DFT results

Q: What does HSE06 give for orthorhombic Ta6WIr5 (Cmmm, No. 65)?
A: The unit-cell volume (Z = 2) is 385.7 Å³.

Q: What does r²SCAN give for delafossite CuInO2?
A: The unit-cell volume (hexagonal axes, 12 atoms) is 165.1 Å³ and the volume per atom is 13.76 Å³.

Task: estimate the HSE06 result for CuAt (F-43m).
Answer: unit-cell volume (8 atoms) 250.9 Å³

Q: What does r2SCAN+U give for MnV2O5 (Cmcm)?
A: The unit-cell volume is 365.8 Å³ and the number of atoms in the cell is 32.

Q: What does GGA-PBE give for orthorhombic Ag2BaSnS4 (I222, No. 23)?
A: The unit-cell volume is 418.2 Å³, the number of formula units Z is 2 and the volume per atom is 26.14 Å³.

Q: What does GGA-PBEsol give for Cu2ZnPbSe4 (I-4)?
A: The unit-cell volume (Z = 2) is 374.2 Å³ and the volume per atom is 23.39 Å³.

Task: estimate the r²SCAN result for cubic perovskite CsCaF3 (Pm-3m, No. 221).
Answer: unit-cell volume 92.43 Å³ and number of formula units Z 1

Task: estimate the LAK result for monoclinic YNb (Cm, No. 8).
Answer: unit-cell volume (Z = 6) 313.9 Å³